Simulation summary

| crystal | space group | theory | volume of the conventional unit cell (Z = 1) [Å³] |
|---|---|---|---|
| perovskite KZnF3 | Pm-3m | DFT-PBEsol | 66.28 |